crystal & space group & theory & result \\
\hline
zavaritskite (bismuth oxyfluoride) & - & optB86b-vdW & unit cell volume 87.66 Å³; number of atoms in the cell 6; volume per atom 14.61 Å³ \\
CaHoCd4 & Immm & r2SCAN & unit cell volume 296.4 Å³; number of formula units Z 2 \\
tungsten trioxide & R-3c & PBE & unit-cell volume (hexagonal axes, 24 atoms) 337.1 Å³ \\
Zr3MoRh2 & P-3m1 & r2SCAN & unit cell volume 213.6 Å³; number of atoms in the cell 12; volume per atom 17.80 Å³ \\